First-principles data

1. Zr₈W (I4/mmm): DFT (PBEsol) conventional cell volume 381.4 Å³, number of atoms in the cell 18
2. Ba₃SrAu₄Sn₂ (C2): DFT (r2SCAN) conventional cell volume 595.5 Å³, number of formula units Z 2
3. Ga₂Al₂Ge₃SiSe₄ (R3m): r2SCAN+rVV10 conventional cell volume (hexagonal axes) 861.5 Å³, number of formula units Z 3
4. Nd₃PbN (Pm3̄m): MACE-MPA-0 (machine-learned potential) conventional cell volume 127.3 Å³, number of formula units Z 1
5. Mg₅Zn (P6̄2m): DFT (r2SCAN) conventional cell volume (Z = 1) 124.0 Å³
6. ZrCo₅ (P6/mmm): DFT (PBE) conventional cell volume 77.76 Å³, number of formula units Z 1
7. AuCd (P4/mmm): CHGNet 0.3.0 (machine-learned potential) (remark: doubtful: it relaxed to a cell whose proportions differ from the given one's by over 8%) conventional cell volume 39.37 Å³, number of formula units Z 1
8. IrPtNiAl₃ (P4mm): vdW-DF3-opt2 conventional cell volume (Z = 1) 79.98 Å³